DFT results

MACE-MPA-0 (machine-learned potential) run on Hf3ScTi4As4 (I4mm) (remark: without LO-TO splitting) finished: highest optical phonon frequency at Γ = 293 cm^-1
DFT-LDA run on TiW2NiSi4 (Pm) (remark: doubtful: it includes the strain energy of another functional's geometry) finished: heat of formation = -0.29 eV atom⁻¹
r²SCAN with independent particles and HSEsol's gap run on cubic Cd3ZnTe4 (P-43m, cubic), gap: own, wavelength: 589, thickness: 500 finished: variation of the optical absorption onset with polarisation = 0.00 eV, abs. coeff. (589 nm) = 4.04 per μm, photovoltaic efficiency limit for an absorber thickness of 500 nm = 28.0 %, ε∞ (IPA) = 7.37
r²SCAN+rVV10 run on cubic Cs2PuCl6 (Fm-3m, cubic) finished: size of the spin moment per plutonium atom with spin-orbit interaction included = 3.66 Bohr magnetons
DFT (PBEsol) run on trigonal Y3AuZn2 (P-3m1, trigonal) finished: bulk modulus = 76 GPa
r²SCAN+rVV10 run on monoclinic Na2UZr2Se6 (C2/m, monoclinic) finished: density of electronic states at εF = 0.33 per eV per atom
HSE06 hybrid DFT run on orthorhombic RhAs (Pnma, orthorhombic) finished: calculated band gap = 0.00 eV [experiment: band gap 0 eV (B31, a metal, no gap)]
r2SCAN meta-GGA run on cubic Mg6HgO8 (Fm-3m, cubic) finished: max. atomic moment = 0.40 Bohr magnetons, saturation magnetization = 0.00 T, E(lowest non-FM order) − E(FM) = -66 meV per magnetic atom
r2SCAN meta-GGA run on orthorhombic MgZn2O3 (Imm2, orthorhombic) finished: √⟨u²⟩ per Cartesian component for Mg at 298 K = 0.081 Å, √⟨u²⟩ per Cartesian component for Zn at 298 K = 0.084 Å, √⟨u²⟩ per Cartesian component for O at 298 K = 0.082 Å
r²SCAN+rVV10 run on C14H12F12I2N2 (P-1) finished: magnitude of e²qQ/h at the I site = 2144 MHz, position of the highest-frequency peak in the iodine NQR spectrum = 643 MHz
r²SCAN+rVV10 run on hexagonal Ba3V2Se3S4 (P63, hexagonal) finished: first-order pressure coefficient of the electronic gap = -28.5 meV/GPa, calculated bandgap volume deformation potential αV = 1.02 eV, calculated change in the smallest direct energy gap per unit volumetric strain = 0.72 eV, volume scaling exponent of the magnetic moment = 0.09, bulk modulus of elasticity = 36.0 GPa
HSE06 hybrid DFT run on C (Fd-3m), Al on C's site next to S on C's site finished: net magnetic moment of the defect with charge +1 = 0 Bohr magnetons, net magnetic moment of the defect with charge 0 = 1 Bohr magnetons, net magnetic moment of the defect with charge -1 = 0 Bohr magnetons